Simulation summary

With MACE-MPA-0 (machine-learned potential), we obtain for LaOs2Ge2 (space group I4/mmm) a softest optical mode frequency at q = 0 (negative if unstable) of 70.08 1/cm.
Calculations on CaScP (space group #129) with DFT-PBEsol yield a softest optical mode frequency at q = 0 (negative if unstable) of 108.8 1/cm, a phonon-induced electrical resistivity parallel to the basal plane at 300 K of 79.16 micro-ohm cm, a phonon resistivity ρ_ph parallel to c at T = 300 K of 125.0 micro-ohm cm, an electron-phonon coupling strength λ of 0.524 and an electron MFP at 300 K of 3.421 nm.
With PET-OMAD-S (machine-learned potential), we obtain for NbMoIr₆ (space group #187) a softest optical mode frequency at q = 0 (negative if unstable) of 100.2 1/cm.
Calculations on IrPd₇ (space group #225) with GFN1-xTB (tight binding) yield a softest optical mode frequency at q = 0 (negative if unstable) of 84.00 1/cm.
Calculations on In3Al2As5 (space group R3m) (at 3 GPa) with DFT-PBEsol yield a softest optical mode frequency at q = 0 (negative if unstable) of 30.87 1/cm.
With DFT (r2SCAN), we obtain for Ga₂AlBP₄ (space group #38) (-3% uniaxial strain parallel to [010]) a softest optical mode frequency at q = 0 (negative if unstable) of 86.01 1/cm.
Calculations on BaP2B2O7 (space group R-3m) with DFT-PBEsol yield a softest optical mode frequency at q = 0 (negative if unstable) of 59.19 1/cm, an average ε_∞ of 3.489, an average κ_L at 300 K of 4.834 W/(m K), a 300 K lattice thermal conductivity (LTC) transverse to the c axis of 6.556 W/(m K), a c-axis lattice thermal conductivity at 300 K of 1.389 W/(m K) and an average κ_L at 300 K (isotopically pure) of 4.843 W/(m K).
Calculations on Na₂Rh (space group #225) (under 3 GPa) with CHGNet 0.3.0 (machine-learned potential) yield a softest optical mode frequency at q = 0 (negative if unstable) of 143.6 1/cm.